Compound; Symmetry; Theory; Result
C3H7N3O5; C2/c, No. 15; r²SCAN+rVV10; "elastic constant (C44) 10.0 GPa; elastic constant (C55) 13.6 GPa; elastic constant (C66) 2.4 GPa; elastic constant (C15) -0.1 GPa; elastic constant (C25) 0.1 GPa; elastic constant (C35) 21.7 GPa"
Ag2HgGeTe3Se; Cm, No. 8; r²SCAN+rVV10; "energy above hull 27 meV/atom; cohesive energy 2.79 eV/atom; density 6.60 g/cm³; formation energy with spin-orbit coupling -0.116 eV/atom"
Y3Mg; Pm-3m, No. 221; AM05; volume 29.1 Å³ per atom
cubic NaCl(100)/tetragonal SrO2(001) heterojunction; -; r²SCAN+rVV10 with HSE06 band edges; "valence offset (film less substrate) -1.25 eV; conduction offset (film less substrate) 0.736 eV"